Compound, Symmetry, Case, Functional, Result
SrCuGa6, P4/mmm, "neutral O interstitial, 32-atom cell", r²SCAN+SOC, "near-Fermi-level density of states (DOS, window half-width ≈ 0.4 eV) 0.214 states/eV per atom"
Ta5WRu6 intermetallic, No. 71, -, DFT-PBEsol, "near-Fermi-level density of states (DOS, window half-width ≈ 0.4 eV) 0.540 states/eV per atom; G_VRH 113.0 GPa; Hill-averaged Young's modulus 298.7 GPa; ν_VRH 0.322; isotropic aggregate V_P 5.310 km/s; speed of sound (shear waves, polycrystal) 2.719 km/s"